DFT results

NiCrB₃ (space group No. 63) / r2SCAN / resistivity–mean free path product along the worst axis 111 ×10⁻¹⁶ Ω m²